Within PET-MAD-S 1.6 (machine-learned potential), černýite (Cu$_2$CdSnS$_4$) (under 3 GPa pressure) is found to have a frequency of the lowest Γ-point optical mode (negative values denote imaginary frequencies) of 55.83 cm^-1.
Within r2SCAN meta-GGA, SrSnO$_3$ (space group Imma) is found to have a dominant Raman mode frequency of 237 cm^-1, an area % of the strongest Raman peak of 52, a Raman scattering efficiency of the most intense mode of 73 ×10⁻⁹ per cm per sr, a Raman scattering efficiency integrated over the whole spectrum of 140 ×10⁻⁹ per cm per sr and an orientationally averaged clamped-ion permittivity of 3.97.